Nb24As17S10 [Cm] by r2SCAN -> volume of the conventional unit cell 1812 Å³, number of atoms in the cell 102, volume per atom 17.76 Å³
antimony sulphoiodide [P3m1, No. 156] by r2SCAN+D4 -> volume of the conventional unit cell (3 atoms) 93.78 Å³, volume per atom 31.26 Å³
TaI2Br3 [C2/m, No. 12] by r2SCAN+rVV10 -> volume of the conventional unit cell 824.2 Å³, number of formula units Z 4
NaAuC2 [P4/mmm] by r2SCAN+rVV10 -> volume of the conventional unit cell 70.12 Å³, number of formula units Z 1, volume per atom 17.53 Å³